Simulation summary

## Hf5TaC6 [C2/m]
PBEsol+DMFT at 600 K with a fixed double counting results
magnetic ions' share of the states at the poorer edge of the gap by DMFT, taken as 0 if there is no gap or a wide band sets it: 0.00 %
electronic heat capacity coefficient by DMFT: 4.99 mJ/(mol K²)

## Sc3PdAg2 [P4/mmm]
r2SCAN meta-GGA results
energy above hull: 3 meV/atom
cohesive energy: 4.13 eV/atom
states at Fermi level: 0.69 per eV per atom
unenhanced Sommerfeld coefficient: 9.72 mJ/(mol K²)
density: 6.58 g/cm³

## MnHf2S4 [C2/m]
r2SCAN meta-GGA results
energy above hull: 19 meV/atom
cohesive energy: 5.53 eV/atom
states at Fermi level: 0.27 per eV per atom
unenhanced Sommerfeld coefficient: 4.48 mJ/(mol K²)
density: 6.67 g/cm³
formation energy with spin-orbit coupling: -1.558 eV/atom

## Ni2Cu3Zn2 [#2]
r2SCAN meta-GGA results
energy above hull: 63 meV/atom
cohesive energy: 3.50 eV/atom
states at Fermi level: 0.46 per eV per atom
unenhanced Sommerfeld coefficient: 7.56 mJ/(mol K²)
density: 9.00 g/cm³